Calculated properties

At the r2SCAN level, a statistically disordered mixed crystal of (Gd0.25Y0.75)2WO6 [P212121] shows an interaction parameter of 0.012 eV per shared site, a density of 6.92 g/cm³ and a volume above Vegard's law of 0.0 %.